First-principles data

- AsMnZr (P6̄2m): DFT-r2SCAN unit cell volume (Z = 3) 150.5 Å³
- Mg₂O₄Sn (I4/mmm): r2SCAN+rVV10 unit cell volume (Z = 2) 152.6 Å³
- NiCo3Ge3Si (R3): DFT-HSE06 unit cell volume (hexagonal axes) 278.8 Å³, number of formula units Z 3
- Co₄HfZr₃ (Pmmm): DFT-r2SCAN unit cell volume 131.0 Å³, number of formula units Z 1